Simulation summary

Calculations on the (001) W3Mo2Ge2Si8 surface (C2/m, #12) (11.4 Å film) with HSE06 hybrid DFT (remark: doubtful: it includes the strain energy of another functional's geometry) yield a surface energy per unit area of 2.55 J m-2.
With r2SCAN meta-GGA, we obtain for LaCr4Se8 (R-3m, #166) (at 600 K) (remark: metallic, and in good metals electrons carry most of the heat; the lattice part leaves out scattering by electrons, so may be too high) a κL along a in a single 100 nm grain of 1.4 W/(m·K), a κL along b in a single 100 nm grain of 1.4 W/(m·K) and a lattice thermal conductivity along the c axis within a single 100 nm grain of 0.55 W/(m·K).
Calculations on LiMgHgBi (F-43m, #216) with r2SCAN shifted to the HSE06 gap (remark: The value of refractive_index_at_long_wavelengths lies beyond what a crystal can have, so it's doubtful) yield a n(0) of 9.74, an electronic dielectric constant of 94.9, an index of refraction at 589 nm of 1.94, a threshold energy for direct absorption of 1 per micrometer of 0.17 eV, a calculated absorption onset relative to the band gap of 0.04 eV and a threshold energy for direct absorption of 10 per micrometer of 0.48 eV.
With HSE06 hybrid DFT, we obtain for PbTe2 (I4/mcm, #140) a calculated SOC-corrected band gap of 0.00 eV.
With r2SCAN with HSE06 band edges, we obtain for a substitutional Li impurity at the Zn site (Li_Zn) in BeZnGe2As4 (I-42m, #121) a (0/1-) CTL above the VBM of 0.02 eV and a (0/1-) CTL below the CBM of 0.44 eV.
Calculations on Zr2Au3Ga (Fmmm, #69) with r2SCAN meta-GGA yield a CIELAB lightness L* of 82, a CIELAB a* of -1, a CIE 1976 b* coordinate of 4 and a C*ab of 5.
With HSE06 hybrid DFT, we obtain for Nb4MoGa (P4/mcc, #124) a calculated bandgap of 0.00 eV.
With r2SCAN meta-GGA, we obtain for Hf3Ni2Ir (Cmmm) a CIELAB lightness L* of 73, a CIELAB a* of -1, a CIE 1976 b* coordinate of 7 and a C*ab of 7.
Calculations on the Sc self-interstitial (Sc_i) in Sr3Sc2O6 (I4/mmm, #139) (in the growth that favours it most) with r2SCAN with HSE06 band edges (remark: further charges may be stable) yield an E_form at the VBM (q = +3) of -6.77 eV.
With rVV10, we obtain for NiCr2O4 (Fd-3m, #227) a formation energy of -1.78 eV/atom. Experiment gives it a formation enthalpy of -1375.7 kJ/mol (cubic, 298 K).
Calculations on Li2VHO2 (P-3m1, #164) with r2SCAN shifted to the HSE06 gap yield a calculated absorption onset relative to the band gap of 0.46 eV, a threshold energy for direct absorption of 10 per micrometer of 2.98 eV, a direct contribution to the absorption coefficient at 589 nm of 0.00 per μm and a limiting efficiency of a 0.5-micrometre-thick solar cell based on the direct absorption spectrum of 4.0 %.
With the study of a defect (r2SCAN, against HSE06's band edges), we obtain for a substitutional Sb impurity at the Te site (Sb_Te) in Be2PoTe (I-42d, #122) an E_f(defect) at EF = (EV + EC)/2 for the most favorable chemical potentials of 0.27 eV.
With r2SCAN+rVV10, we obtain for Nb(S2)(P2S6) (Cmce, #64) a rigidity modulus of 10.9 GPa, a Young's modulus of 26.4 GPa, a ν of 0.21, a D_calc of 2.43 g/cc, a bulk modulus −V(∂P/∂V) of 10.1 GPa and a universal anisotropic index of 4.7.
Calculations on the (114) Cu3SiO4 surface (I-42m, #121) (terminated by half a plane of Cu, with 2 O beneath) with r2SCAN meta-GGA yield a work function φ of 5.79 eV.
Calculations on Co90P10 metallic glass with r2SCAN meta-GGA (remark: a learned potential made the glass) yield a material density of 8.519 g/cc, an average coordination number of 12.39, a bond length averaged over all bonds of 2.491 angstrom and a ΔE_form of 0.009 eV/atom.
With r2SCAN meta-GGA, we obtain for ZrNi4Zn3 (Pmma, #51) a Re(ε) at 633 nm of -0.41 and an ε2 at 633 nm of 20.
With HSE06 hybrid DFT, we obtain for NaScW2O8 (P-3m1, #164) a formation energy of -2.51 eV/atom.
Calculations on LuSc3O6 (Ibca, #73) with r2SCAN meta-GGA yield a formation energy of -3.85 eV/atom.
Calculations on CsCl-type HfNi with PET-OMat-S (machine-learned potential) yield a cell volume per atom of 16.0 A^3/atom.
Calculations on Cs4FeSbCl12 (P4/mmm, #123) with r2SCAN+U+rVV10 yield a rigidity modulus of 8.3 GPa, a Young's modulus of 20.9 GPa, a ν of 0.26, a D_calc of 3.54 g/cc, a bulk modulus −V(∂P/∂V) of 14.7 GPa and a universal anisotropic index of 0.35.
Calculations on Ga4BiAs3 (Amm2) with r2SCAN+rVV10 yield a K0 of 64 GPa.
With TASK, we obtain for K2MnHgCl6 (P-1, #2) (remark: not the ground state) a calculated largest Eg near the Fermi energy of 1.626 eV and a calculated E_gap (HOMO-LUMO) of 1.626 eV.
Calculations on the (112) surface of MgZnSe2 (P-4m2) (ending in MgZnSe2 over MgZnSe2) with r2SCAN+rVV10 yield an outward shift δz of outer Se atoms with respect to mid-slab of 0.15 angstrom, an outward shift δz of outer Mg atoms with respect to mid-slab of -0.40 angstrom and an outward shift δz of outer Zn atoms with respect to mid-slab of -0.50 angstrom.
With r2SCAN meta-GGA, we obtain for Ca2MgAu3Zn4 (P-4m2, #115) a ħω_p of 5.49 eV, an rms band velocity at the Fermi level of 7.28 ×10⁵ m/s, an electrical resistivity times electron MFP of 12.7 ×10⁻¹⁶ Ω m², a ħω_p,min of 4.39 eV, a maximum plasma frequency of 5.97 eV and a figure of merit ρλ along the optimal transport axis of 10.7 ×10⁻¹⁶ Ω m².
With r2SCAN+rVV10, we obtain for CsNaHgSe2 (Cmme) an average Bader charge of Cs of 0.81 e, an average Bader charge of Na of 0.83 e, an average Bader charge of Hg of 0.21 e and an average Bader charge of Se of -0.92 e.
With r2SCAN+rVV10, we obtain for MgGa(HAsO4)(AsO4)·2H2O (P2_1, #4) a cell volume per atom of 10.4 A^3/atom.
With r2SCAN, for the best-conducting or the mean polarisation, we obtain for alpha-Co3Sn2 (remark: above a zero of ε1 at 2.86 eV that is too damped to count) a lowest plasmon energy (best-conducting or mean polarization) of 15.61 eV.
Calculations on Sc2Rh2Ga3 (C2/m, #12) with r2SCAN meta-GGA yield an ε″ (interband, 0.5 eV) of 63, an ε″ (interband, 0.75 eV) of 43, an ε″ (interband, 1 eV) of 35, an ε″ (interband, 1.25 eV) of 27, an ε″ (interband, 1.5 eV) of 20 and an ε″ (interband, 2 eV) of 14.
With r2SCAN meta-GGA, we obtain for Cu2ZrTeSeS (C2/m) a vibrational free energy at 50 K of 29 meV per atom, a vibrational free energy at 100 K of 24 meV per atom, a vibrational free energy at 200 K of 3 meV per atom, a vibrational free energy at 298 K of -29 meV per atom, a vibrational free energy at 600 K of -170 meV per atom and a vibrational free energy at 1000 K of -416 meV per atom.
Calculations on As on N's site next to P on N's site in wurtzite GaN (P63mc) with HSE06 hybrid DFT yield a binding energy Eb (p-type limit, EF = Ev, positive = bound) of 1.44 eV, a binding energy Eb (EF = Ev + Eg/2, positive = bound) of -0.02 eV, a binding energy Eb (n-type limit, EF = Ec, positive = bound) of -0.02 eV and a binding energy Eb (neutral defects, positive = bound) of -0.02 eV.
With r2SCAN+rVV10, we obtain for the (100) surface of CuSb2F12 (P-1) (ending in F over F) a surface energy per unit area of 0.26 J m-2.
Calculations on Ho2O2(SO4) (C2/c, #15) with r2SCAN meta-GGA yield a D_calc of 7.34 g/cc and an E_hull (compound itself excluded from the hull) of -52 meV per atom.